* TiV2Pt9 in P4/mmm: r²SCAN nearest-neighbour V–Pt distance 2.75 Å, distance between nearest platinum atoms 2.76 Å, nearest-neighbour Ti–Pt distance 2.76 Å
* Cr4Al11 in P-1: r²SCAN stiffness coefficient c45 5.2 GPa, stiffness coefficient c46 -2.1 GPa, stiffness coefficient c56 4.1 GPa